Cs2LiS4V [Fddd] by r2SCAN + SOC → b-axis Seebeck coefficient α_b (undoped, T = 900 K) 150 μV/K